First-principles data

crystal & theory & remark & result \\
\hline
film of Fd3̄m LiGa (110) on C2 Ni₅Ge₃ (100) & r2SCAN+rVV10 & - & work of separation 2.47 J/m²; shortest distance across 2.29 Å; contact potential -0.83 eV \\
P63/mmc WS2(0001) on P-3m1 La2O2S(0001) & r2SCAN+rVV10 & - & work of separation 0.38 J/m²; shortest distance across 3.01 Å; interface dipole 0.20 eV \\
film of P6₃/mmc NiSb (101̄1) on P4/nmm SrHCl (001) & r2SCAN+rVV10 & this method failed a lab check: work of separation & work of separation 0.51 J/m² \\
film of Fm3̄m Au (111) on P4/mbm Ta₃B₂ (110) & r2SCAN+rVV10 & - & work of separation 4.18 J/m²; shortest distance across 2.72 Å; contact potential 0.27 eV \\
film of P4₂/mnm MgF₂ (101) on P4₂/mnm GeO₂ (100) & r2SCAN+rVV10 & - & work of separation 1.86 J/m²; shortest distance across 1.99 Å; interface dipole -1.72 eV \\
film of Fm3̄m LaSb (100) on Fm3̄m BaS (100), lattice match 2 & r2SCAN+rVV10 & this method failed a lab check: work of separation & work of separation 0.424 J/m² \\
film of P6̄2m Pd₂Si (101̄0) on C2/m CoGe (110) & r2SCAN+rVV10 & - & work of separation 3.21 J/m²; shortest distance across 2.26 Å; contact potential -0.0731 eV \\
P42/mnm ZnF2(100) on I41/amd HfSiO4(110), fit 2 & r2SCAN+rVV10 & - & work of separation 2.02 J/m²; shortest distance across 1.96 Å; interface dipole -0.175 eV \\
film of Fm3̄m YP (100) on Pm3̄n Nb₃Sn (100) & r2SCAN+rVV10 & - & work of separation 1.89 J/m²; shortest distance across 2.41 Å; contact potential 0.37 eV \\
film of I4̄2d CdSnAs₂ (101) on P4₂/mnm SnO₂ (110) & r2SCAN+rVV10 & - & work of separation 0.683 J/m²; shortest distance across 2.28 Å; interface dipole -1.04 eV \\
film of I4̄3d Cu₁₅Si₄ (110) on Cmcm HfGe₂ (010) & r2SCAN+rVV10 & - & work of separation 2.90 J/m²; shortest distance across 2.35 Å; contact potential 0.553 eV \\
film of R3̄c CaCO₃ (101̄4) on R3̄c AlF₃ (0001) & r2SCAN+rVV10 & - & work of separation 1.28 J/m²; shortest distance across 1.79 Å; interface dipole -2.28 eV \\
film of Pm3̄m BaNbO₃ (100) on Cmcm YGe₃ (010) & r2SCAN+rVV10 & - & work of separation 2.86 J/m²; shortest distance across 2.55 Å; contact potential -0.367 eV \\
film of I4/mcm SrS₂ (112) on P4̄m2 Ga₂AsP (001) [zincblende (100)] & r2SCAN+rVV10 & - & work of separation 0.972 J/m²; shortest distance across 2.30 Å; interface dipole -1.14 eV \\
film of P3̄m1 MgBr₂ (0001) on Fm3̄m Li₂O (111) & r2SCAN+rVV10 & - & work of separation 0.211 J/m²; shortest distance across 2.85 Å; interface dipole -0.0851 eV \\
CoAl (110)/TiSi (210) stack & r2SCAN+rVV10 & - & work of separation 3.19 J/m²; work of adhesion (at most twice the metal's surface energy) 3.19 J/m²; contact angle 79 degrees; spacing 1.81 Å \\